Simulation summary

Formula & Space group & Functional & Result \\
\hline
thulium nickel borocarbide (TmNi2B2C) & I4/mmm & r2SCAN0 & volume of the conventional unit cell 123.4 Å³; number of atoms in the cell 12 \\
La4AlN3 & P63/mmc & r²SCAN & volume of the conventional unit cell 348.0 Å³; number of formula units Z 2 \\
BaCd2 & Imma & r²SCAN & volume of the conventional unit cell (Z = 4) 382.0 Å³ \\
In2Al3P4As & R3m & PET-MAD-S 1.6 (machine-learned potential) & volume of the conventional unit cell (hexagonal axes) 690.5 Å³; number of atoms in the cell 30 \\
AlSi4Mo5 & P4/mmm & r²SCAN & volume of the conventional unit cell 142.2 Å³; number of atoms in the cell 10 \\
CoScTeSe & P3m1 & LDA & volume of the conventional unit cell (Z = 1) 71.32 Å³ \\
AuLi3I4 & I4/mmm & PET-MAD-S 1.6 (machine-learned potential) & volume of the conventional unit cell (Z = 2) 439.9 Å³ \\
Ni5Si2 & Cccm & PET-OMat-S (machine-learned potential) & volume of the conventional unit cell 311.2 Å³; number of atoms in the cell 28; volume per atom 11.11 Å³ \\
diopside (CaMgSi2O6) & C2/c & PET-OMat-S (machine-learned potential) & volume of the conventional unit cell (Z = 4) 457.0 Å³; volume per atom 11.42 Å³ \\
Cu2Co & I4/mmm & GGA-PBEsol & volume of the conventional unit cell (Z = 2) 65.99 Å³ \\
TaAl3 & P4/mmm & r²SCAN & volume of the conventional unit cell (Z = 1) 65.68 Å³ \\
Hg2Cd3S3Te2 & I-4m2 & GGA-PBEsol & volume of the conventional unit cell (20 atoms) 571.0 Å³ \\
SrLiAs & P4/nmm & HISS+SOC & volume of the conventional unit cell 139.3 Å³; number of formula units Z 2; volume per atom 23.21 Å³ \\
ordered GaAs0.75Sb0.25 & I-42m & GGA-PBEsol & volume of the conventional unit cell 385.0 Å³; number of atoms in the cell 16 \\
ZnMg2N2 & P3m1 & r²SCAN & volume of the conventional unit cell (5 atoms) 56.65 Å³; volume per atom 11.33 Å³ \\
AlRhGe & P21/m & r²SCAN & volume of the conventional unit cell 99.06 Å³; number of formula units Z 2; volume per atom 16.51 Å³ \\